Mg3Pt2Sc3 (P-62m, No. 189) / PBEsol / V/N: 20.0 Å3/atom
BiO6ScSr2 (P21/c, No. 14), electron trapped by its own lattice distortion / r2SCAN / energy gain upon self-trapping: 0.53 eV / energy level below the conduction band minimum: 1.55 eV / structural distortion energy ΔE_dist: 1.02 eV / hopping barrier: 0.34 eV